Simulation summary

Q: What does r2SCAN+rVV10 give for the (10-12) surface of CaTe (P63/mmc)?
A: The surface energy per unit area is 0.67 J m⁻².